Calculated properties

orthorhombic K2ZnSe2 in Ibam by DFT-r2SCAN → incompressibility 24 GPa
rhombohedral Ca2Mg3CdNiS7 in R-3m by DFT-r2SCAN → incompressibility 77 GPa
orthorhombic V2FeRh3 in Cmmm by DFT-r2SCAN → incompressibility 219 GPa
Ti4Mn5NiSi2 in Amm2 by DFT-r2SCAN → incompressibility 115 GPa